r²SCAN predicts that TmPtGa (Pnma) has a conventional cell volume of 225.1 Å³ and a number of formula units Z of 4. rSCAN gives TlPbTeBr (R3m) a conventional cell volume (hexagonal axes) of 438.3 Å³ and a number of atoms in the cell of 12. WC gives SrYSi4 (I-4m2) a conventional cell volume of 247.4 Å³ and a number of atoms in the cell of 12. optPBE-vdW gives Mo2IrRu5Al4 (I4/mmm) a conventional cell volume of 338.1 Å³ and a number of atoms in the cell of 24. r2SCAN+rVV10 gives MnBeZn2O4 (I-42m) a conventional cell volume (16 atoms) of 167.8 Å³ and a volume per atom of 10.49 Å³. AM05 predicts that Cs2AgF4 (Cmce) has a conventional cell volume of 610.4 Å³ and a number of atoms in the cell of 28. PET-MAD-S 1.6 (machine-learned potential) predicts that VZr5C6 (C2/m) has a conventional cell volume (24 atoms) of 297.7 Å³. r2SCAN+rVV10 predicts that Cs2Ge2Br3Cl3 (P1) has a conventional cell volume of 337.6 Å³ and a number of formula units Z of 1. r²SCAN gives ruthenium diboride (Pmmn) a conventional cell volume (6 atoms) of 53.76 Å³ and a volume per atom of 8.960 Å³. GGA-PBE gives In3AgSn (Cm) a conventional cell volume of 258.9 Å³, a number of formula units Z of 2 and a volume per atom of 25.89 Å³. PET-OMAD-S (machine-learned potential) predicts that Mo2Au (I4/mmm) has a conventional cell volume of 94.49 Å³, a number of formula units Z of 2 and a volume per atom of 15.75 Å³. HSEsol gives KAgCu2Br4 (I222) a conventional cell volume of 445.2 Å³, a number of formula units Z of 2 and a volume per atom of 27.83 Å³. r²SCAN gives ordered Ta0.5Nb0.5N (P-6m2) a conventional cell volume (4 atoms) of 43.28 Å³. GGA-PBEsol gives Hf3Mo2CrN6 (P3m1) (remark: not the ground state) a conventional cell volume of 126.5 Å³ and a number of atoms in the cell of 12. GGA-PBEsol predicts that ScAuGa (P-6m2) has a conventional cell volume (Z = 1) of 53.68 Å³. HSE predicts that CsAuTe2Se (C2/c) has a conventional cell volume (20 atoms) of 783.9 Å³. r²SCAN gives Rh2Se3 (P-31c) a conventional cell volume (Z = 4) of 395.2 Å³. PBEsol+SOC gives Zr3Ga (Pm-3m) a conventional cell volume (Z = 1) of 79.25 Å³. SevenNet-l3i5 (machine-learned potential) gives InGa6As2Sb5 (R3m) a conventional cell volume (hexagonal axes, 42 atoms) of 1205 Å³ and a volume per atom of 28.68 Å³. GGA-PBEsol predicts that Cs2NiO2 (I4/mmm) has a conventional cell volume (Z = 2) of 253.8 Å³. GGA-PBEsol gives HfZr3P2 (I4mm) a conventional cell volume of 212.9 Å³, a number of formula units Z of 2 and a volume per atom of 17.74 Å³. GGA-PBEsol gives InGa2AlP3N (Pm) a conventional cell volume of 150.0 Å³, a number of formula units Z of 1 and a volume per atom of 18.75 Å³. HSEsol predicts that BaEr2Se4 (Pnma) has a conventional cell volume (Z = 4) of 769.4 Å³ and a volume per atom of 27.48 Å³. PET-MAD-S 1.6 (machine-learned potential) gives LuIn2Al (P4/mmm) a conventional cell volume of 86.55 Å³ and a number of formula units Z of 1. PET-OMat-S+D3(BJ) (machine-learned potential) gives W3MoS4Se4 (P3m1) a conventional cell volume of 224.4 Å³, a number of formula units Z of 1 and a volume per atom of 18.70 Å³. r2SCAN+rVV10 gives W3Se4Br2Cl2 (Cm) a conventional cell volume (Z = 2) of 503.1 Å³. HSEsol gives Zr3PdPt2Zn3In3 (Imm2) a conventional cell volume of 417.5 Å³, a number of formula units Z of 2 and a volume per atom of 17.40 Å³. r²SCAN predicts that NiHgF3 (Pm-3m) has a conventional cell volume of 64.89 Å³, a number of formula units Z of 1 and a volume per atom of 12.98 Å³. HSE predicts that Cs2ZnSiS4 (Imm2) has a conventional cell volume (Z = 2) of 510.6 Å³ and a volume per atom of 31.91 Å³. optB88-vdW gives ordered Mg0.75Zn0.25Se (P4/mmm) a conventional cell volume of 164.8 Å³, a number of atoms in the cell of 8 and a volume per atom of 20.60 Å³. r²SCAN predicts that Ni5Rh6Ga (Immm) has a conventional cell volume of 303.6 Å³ and a number of atoms in the cell of 24. BLYP gives LaFe4Sb12 (Im-3) a conventional cell volume (Z = 2) of 833.3 Å³.